compound; space group; method; result
Li2SiS3; Cmc21; r2SCAN+D3(BJ)-ATM; volume of the unit cell (Z = 4) 460.3 Å³
Mg15AlTe8Se8; R3m; HSEsol; "cell volume (hexagonal axes) 5608 Å³; number of atoms in the cell 192"